{"formula": "Sc5AsSe4", "sg": "I4/m", "xc": "r2SCAN meta-GGA", "unit cell volume (20 atoms) [Å³]": 408.4, "volume per atom [Å³]": 20.42}
{"formula": "Rb4HgP2", "sg": "R-3m", "xc": "MACE-MPA-0 (machine-learned potential)", "unit cell volume (hexagonal axes, Z = 3) [Å³]": 857.8, "volume per atom [Å³]": 40.85}
{"formula": "HfZr2GeS8", "sg": "P-4m2", "xc": "DFT (PBE)", "unit cell volume (12 atoms) [Å³]": 248.4, "volume per atom [Å³]": 20.70}
{"formula": "HfZrV2Si4", "sg": "Pmm2", "xc": "r2SCAN meta-GGA", "unit cell volume [Å³]": 125.0, "number of formula units Z": 1}